Task: estimate the LDA result for Pb substituting for Sn in CoSn2 [I4/mcm] (1 in 16) (remark: doubtful: it includes the strain energy of another functional's geometry).
Answer: energy of substitution 0.7 eV

Q: What does GGA-PBEsol give for a S-for-Br substitution (SBr) in tetragonal BrCl5Cs2Os [No. 107] (1 in 4)?
A: The energy of substitution is 1.1 eV.

Q: What does SCAN+rVV10 give for Au substituting for Pd (site 2 of 4) in Fe2Pd9Bi [P4/mmm] (1 in 18) (remark: doubtful: it includes the strain energy of another functional's geometry)?
A: The energy of substitution is 0.0 eV.

Task: estimate the HSE result for a Ru-for-Nb substitution (RuNb) in Cu3Au-type Ir3Nb (1 in 8).
Answer: energy of substitution 4.2 eV

Task: estimate the r²SCAN result for a Cu-for-Nb substitution (CuNb) in A15 IrNb3 (1 in 24) (remark: doubtful).
Answer: energy of substitution 1.4 eV

Task: estimate the MACE-MPA-0 (machine-learned potential) result for V substituting for Hf in HfFe4Al [F-43m] (1 in 4).
Answer: energy of substitution 1.0 eV

Task: estimate the GGA-PBEsol result for an Ag-for-Zn substitution (AgZn) (site 1 of 2) in triclinic Br3InZn [No. 1] (1 in 6).
Answer: energy of substitution 1.7 eV

Q: What does vdW-DF2 give for F substituting for O in Ba2MgUO6 [Fm-3m] (1 in 18) (remark: doubtful: it includes the strain energy of another functional's geometry)?
A: The energy of substitution is -0.9 eV.

Q: What does PET-OMat-S (machine-learned potential) give for a Bi-for-Se substitution (BiSe) in rhombohedral Mg2SeTe [No. 160] (1 in 16)?
A: The energy of substitution is 3.0 eV.

Task: estimate the PET-OMat-S+D3(BJ) (machine-learned potential) result for a Cu-for-Ru substitution (CuRu) in C54 Al2Ru (1 in 8).
Answer: energy of substitution 2.4 eV

Q: What does HSE give for a Mg-for-Sr substitution (MgSr) in monoclinic AsPd2PtSr [No. 12] (1 in 6) (remark: doubtful: it includes the strain energy of another functional's geometry)?
A: The energy of substitution is 1.5 eV.

Q: What does mBEEF give for a Cr-for-Pt substitution (CrPt) in triclinic CuF6Pt [No. 2] (1 in 6) (remark: doubtful: it includes the strain energy of another functional's geometry)?
A: The energy of substitution is -5.6 eV.

Task: estimate the LDA result for a Ge-for-Ir substitution (GeIr) (site 1 of 2) in orthorhombic IrTa [No. 51] (1 in 12) (remark: doubtful: it includes the strain energy of another functional's geometry).
Answer: energy of substitution 1.1 eV

Task: estimate the SevenNet-l3i5 (machine-learned potential) result for Ni substituting for Mn in Heusler MnFe2Al [Fm-3m] (1 in 8) (remark: not the ground state).
Answer: energy of substitution 0.5 eV

Task: estimate the HSE result for a F-for-O substitution (FO) in rhombohedral O2RbYb [No. 166] (1 in 14) (remark: doubtful: it includes the strain energy of another functional's geometry).
Answer: energy of substitution 1.5 eV

Q: What does BLYP give for a Bi-for-Sn substitution (BiSn) in monoclinic AuSn2 [No. 15] (1 in 16) (remark: doubtful: it includes the strain energy of another functional's geometry)?
A: The energy of substitution is 0.0 eV.

Q: What does PET-OMAD-S (machine-learned potential) give for a Pb-for-Sb substitution (PbSb) in rhombohedral Au3Sb2 [No. 166] (1 in 14)?
A: The energy of substitution is 0.1 eV.

Q: What does r²SCAN give for a Li-for-Zn substitution (LiZn) (site 5 of 5) in rhombohedral Mg2S7Zn5 [No. 160] (1 in 15)?
A: The energy of substitution is 0.8 eV.

Task: estimate the r2SCAN+SOC result for a Ca-for-Sr substitution (CaSr) (3-fold site) in triclinic AsBiSr2Zn [No. 2] (1 in 12) (remark: doubtful: it includes the strain energy of another functional's geometry).
Answer: energy of substitution 0.2 eV